Calculated properties

K₂Se₆TiU₂ in C2/m, no. 12 was studied in r2SCAN+rVV10, where its unscreened plasma frequency equals 1.02 eV, its Fermi-surface rms average of vF equals 2.33 ×10⁵ m/s, its bulk resistivity × electron mean free path equals 120 ×10⁻¹⁶ Ω m², its smallest principal plasma frequency equals 0.09 eV, its maximum plasma frequency equals 1.31 eV and its resistivity scaling figure of merit ρλ for the best axis equals 73.3 ×10⁻¹⁶ Ω m².
Within r²SCAN, Ag₂Mg₃Sr in C2/m, no. 12 is found to have an unscreened plasma frequency of 4.63 eV, a Fermi-surface rms average of vF of 6.86 ×10⁵ m/s, a bulk resistivity × electron mean free path of 17.0 ×10⁻¹⁶ Ω m², a smallest principal plasma frequency of 3.64 eV, a maximum plasma frequency of 5.51 eV and a resistivity scaling figure of merit ρλ for the best axis of 12.5 ×10⁻¹⁶ Ω m².
MgZn2In in P4/mmm was studied in r²SCAN, where its unscreened plasma frequency equals 9.71 eV, its Fermi-surface rms average of vF equals 14.8 ×10⁵ m/s, its bulk resistivity × electron mean free path equals 7.90 ×10⁻¹⁶ Ω m², its smallest principal plasma frequency equals 9.48 eV, its maximum plasma frequency equals 10.15 eV and its resistivity scaling figure of merit ρλ for the best axis equals 7.29 ×10⁻¹⁶ Ω m².
Within r²SCAN, Ba₃GaPt₈ in R3m, no. 160 is found to have an unscreened plasma frequency of 3.21 eV, a Fermi-surface rms average of vF of 5.06 ×10⁵ m/s, a bulk resistivity × electron mean free path of 25.2 ×10⁻¹⁶ Ω m², a smallest principal plasma frequency of 3.09 eV, a maximum plasma frequency of 3.27 eV and a resistivity scaling figure of merit ρλ for the best axis of 23.5 ×10⁻¹⁶ Ω m².
AuMnSn₂ in P3̄m1, no. 164 was studied in r²SCAN, where its unscreened plasma frequency equals 4.99 eV, its Fermi-surface rms average of vF equals 7.54 ×10⁵ m/s, its bulk resistivity × electron mean free path equals 15.9 ×10⁻¹⁶ Ω m², its smallest principal plasma frequency equals 4.12 eV, its maximum plasma frequency equals 5.37 eV and its resistivity scaling figure of merit ρλ for the best axis equals 13.9 ×10⁻¹⁶ Ω m².
Within r²SCAN, Ba₄Ir in I4₁/amd, no. 141 is found to have an unscreened plasma frequency of 2.00 eV, a Fermi-surface rms average of vF of 2.92 ×10⁵ m/s, a bulk resistivity × electron mean free path of 37.8 ×10⁻¹⁶ Ω m², a smallest principal plasma frequency of 1.87 eV, a maximum plasma frequency of 2.06 eV and a resistivity scaling figure of merit ρλ for the best axis of 35.8 ×10⁻¹⁶ Ω m².
GeInRh in P6̄2m, no. 189 was studied in r²SCAN, where its unscreened plasma frequency equals 4.00 eV, its Fermi-surface rms average of vF equals 5.23 ×10⁵ m/s, its bulk resistivity × electron mean free path equals 16.9 ×10⁻¹⁶ Ω m², its smallest principal plasma frequency equals 3.84 eV, its maximum plasma frequency equals 4.30 eV and its resistivity scaling figure of merit ρλ for the best axis equals 13.0 ×10⁻¹⁶ Ω m².
Ba7Al4Ge9 in Fmm2 was studied in r²SCAN, where its unscreened plasma frequency equals 1.56 eV, its Fermi-surface rms average of vF equals 2.73 ×10⁵ m/s, its bulk resistivity × electron mean free path equals 62.8 ×10⁻¹⁶ Ω m², its smallest principal plasma frequency equals 0.98 eV, its maximum plasma frequency equals 2.31 eV and its resistivity scaling figure of merit ρλ for the best axis equals 32.9 ×10⁻¹⁶ Ω m².
Within r²SCAN, Ti5Sn3S in P63/mcm is found to have an unscreened plasma frequency of 2.30 eV, a Fermi-surface rms average of vF of 2.36 ×10⁵ m/s, a bulk resistivity × electron mean free path of 23.9 ×10⁻¹⁶ Ω m², a smallest principal plasma frequency of 1.95 eV, a maximum plasma frequency of 2.88 eV and a resistivity scaling figure of merit ρλ for the best axis of 16.2 ×10⁻¹⁶ Ω m².
Within r²SCAN, Na₂Sn₃Zn in Cm, no. 8 is found to have an unscreened plasma frequency of 2.46 eV, a Fermi-surface rms average of vF of 5.62 ×10⁵ m/s, a bulk resistivity × electron mean free path of 47.5 ×10⁻¹⁶ Ω m², a smallest principal plasma frequency of 1.80 eV, a maximum plasma frequency of 3.03 eV and a resistivity scaling figure of merit ρλ for the best axis of 32.6 ×10⁻¹⁶ Ω m².
Pd5AuIn2 in Pbam was studied in r²SCAN, where its unscreened plasma frequency equals 4.51 eV, its Fermi-surface rms average of vF equals 6.35 ×10⁵ m/s, its bulk resistivity × electron mean free path equals 16.5 ×10⁻¹⁶ Ω m², its smallest principal plasma frequency equals 4.16 eV, its maximum plasma frequency equals 4.86 eV and its resistivity scaling figure of merit ρλ for the best axis equals 15.2 ×10⁻¹⁶ Ω m².
Ca₂Ge₄MgPd₃ in P4̄m2, no. 115 was studied in r²SCAN, where its unscreened plasma frequency equals 5.15 eV, its Fermi-surface rms average of vF equals 6.62 ×10⁵ m/s, its bulk resistivity × electron mean free path equals 12.7 ×10⁻¹⁶ Ω m², its smallest principal plasma frequency equals 4.16 eV, its maximum plasma frequency equals 5.57 eV and its resistivity scaling figure of merit ρλ for the best axis equals 10.8 ×10⁻¹⁶ Ω m².
La₂Te in I4/mmm, no. 139 was studied in r2SCAN+rVV10, where its unscreened plasma frequency equals 3.54 eV, its Fermi-surface rms average of vF equals 4.23 ×10⁵ m/s, its bulk resistivity × electron mean free path equals 18.2 ×10⁻¹⁶ Ω m², its smallest principal plasma frequency equals 2.15 eV, its maximum plasma frequency equals 4.06 eV and its resistivity scaling figure of merit ρλ for the best axis equals 14.6 ×10⁻¹⁶ Ω m².
Within r²SCAN, Al₂MnZr in Cmcm, no. 63 is found to have an unscreened plasma frequency of 3.07 eV, a Fermi-surface rms average of vF of 4.69 ×10⁵ m/s, a bulk resistivity × electron mean free path of 27.2 ×10⁻¹⁶ Ω m², a smallest principal plasma frequency of 2.64 eV, a maximum plasma frequency of 3.46 eV and a resistivity scaling figure of merit ρλ for the best axis of 22.3 ×10⁻¹⁶ Ω m².
Al₆Ga₁₂Mg in R3̄, no. 148 was studied in r²SCAN, where its unscreened plasma frequency equals 8.43 eV, its Fermi-surface rms average of vF equals 11.3 ×10⁵ m/s, its bulk resistivity × electron mean free path equals 8.31 ×10⁻¹⁶ Ω m², its smallest principal plasma frequency equals 8.36 eV, its maximum plasma frequency equals 8.57 eV and its resistivity scaling figure of merit ρλ for the best axis equals 8.19 ×10⁻¹⁶ Ω m².
Within r²SCAN, LaNi2Rh in R-3m is found to have an unscreened plasma frequency of 2.38 eV, a Fermi-surface rms average of vF of 2.17 ×10⁵ m/s, a bulk resistivity × electron mean free path of 22.4 ×10⁻¹⁶ Ω m², a smallest principal plasma frequency of 2.36 eV, a maximum plasma frequency of 2.42 eV and a resistivity scaling figure of merit ρλ for the best axis of 21.6 ×10⁻¹⁶ Ω m².